Computed values

r2SCAN gives Nb4NiSi (P4/mcc) a ratio of the two largest principal plasma energies (smaller/larger) of 0.66, a solar absorptance αs (flat surface) of 39 %, a luminous transmittance in daylight (10 nm film) of 15.3 %, a quasi-static Q_LSPR (−ε1/ε2) at 555 nm of 0.08, a reflectance at 555 nm of 60 % and an absolute reflectance anisotropy between polarizations at 555 nm of 7 points. r2SCAN gives alpha-OsP4 an E_above_hull of 17 meV atom⁻¹, a cohesion energy of 4.78 eV per atom, a theoretical density of 6.72 g/cm³ and a formation energy with SOC of -0.439 eV per atom. Experimentally, it has a density of 6.78 g/cm³ (r (CdP4 type), 298 K, X-ray density). r2SCAN predicts that LaAu2Sn2 (P2_1/m) has a reflectance at 450 nm of 55 %, a reflectance at 550 nm of 57 %, a reflectance at 633 nm of 55 % and a reflectance at 650 nm of 55 %. r2SCAN predicts that TaNb12Ir3 (Pmmm) has a reflectance at 450 nm of 63 %, a reflectance at 550 nm of 66 %, a reflectance at 633 nm of 65 % and a reflectance at 650 nm of 65 %. r2SCAN predicts that Cs2PdAg2 (Immm) has a r2SCAN square-wire resistivity ρ (w = 8 nm, T = 300 K) of 40.1 micro-ohm cm. r2SCAN+SOC predicts that a tin-on-germanium substitution (Sn_Ge) (6-fold site) in Ta10Ge7 (P-31m) (1 in 14) has a substitution energy of 2.5 eV. a dielectric-dependent hybrid with spin–orbit coupling gives the AgNbO3–AgTaO3 heterointerface on PrScO3(001) (remark: this method failed a lab check: barrier for electrons) a conduction band step from AgNbO3 to AgTaO3 of 0.762 eV. PBEsol with spin–orbit coupling predicts that Zr2SnC MAX phase has a λe-ph of 0.45, a Σλ_ν/λ for the three lowest phonon branches (ν = 1–3) of 18 %, a superconducting transition temperature of 0.89 K, a superconducting critical temperature Tc (anisotropic calculation) of 1.9 K, a Tc^McMillan of 1.1 K and a Tc^AD of 1.1 K. r2SCAN+rVV10 predicts that Li2YBiTe4 (P2/m) has a principal EFG component Vzz at the Y site of 0.46 ×10²¹ V/m², a η of the EFG at Y of 0.94, a principal EFG component Vzz at the Bi site of 5.73 ×10²¹ V/m², a η of the EFG at Bi of 0.13, a magnitude of e²qQ/h at the Bi site of 58.4 MHz and a highest pure quadrupole resonance frequency of bismuth of 9.72 MHz. HSE06 predicts that Ba2AgSb (R3m) has a calculated band gap of 0.9 eV. r2SCAN+U gives TlCoF5 (C2/c) a shear modulus G of 25 GPa and an elastic modulus (E) of 68 GPa. r2SCAN+rVV10 gives MgSnI4 (C2/m) an E_above_hull of 16 meV atom⁻¹, a cohesion energy of 2.71 eV per atom, a theoretical density of 4.76 g/cm³ and a formation energy with SOC of -0.837 eV per atom.